* C₁₄H₁₂Br₄ in P-1: r²SCAN+rVV10 cell volume V 360.3 Å³, number of atoms in the cell 30
* Ta4RuCo7 in P2/m: PBEsol cell volume V 150.8 Å³, number of atoms in the cell 12
* Co₃GaAl₂In in C2/m: r2SCAN cell volume V 193.7 Å³, number of formula units Z 2
* Cs₂AgCd in R3m: r2SCAN cell volume V (hexagonal axes, Z = 3) 668.6 Å³
* Tl₂PdCl₆ in Fm-3m: r²SCAN+rVV10 cell volume V (Z = 4) 904.0 Å³
* Ba₂Mn₂TiSi₂O₉(PO₄) in P-1: r²SCAN+U cell volume V (42 atoms) 558.6 Å³, volume per atom 13.30 Å³
* La4Al3In in C2/m: HSE06 cell volume V 440.7 Å³, number of formula units Z 2, volume per atom 27.55 Å³
* NbNiSi in I4/mmm: r2SCAN cell volume V (12 atoms) 161.6 Å³
* HgGa₂Se₂ in P-6m2: r²SCAN+rVV10 cell volume V 131.6 Å³, number of atoms in the cell 5
* MoCo₃Si₄ in R3: PET-OMat-S (machine-learned potential) cell volume V (hexagonal axes, 24 atoms) 290.1 Å³
* HgCd₃S₄ in P-3m1: r²SCAN+rVV10 cell volume V (8 atoms) 205.9 Å³
* SrSb₂ in P2₁/m: r2SCAN cell volume V (6 atoms) 195.9 Å³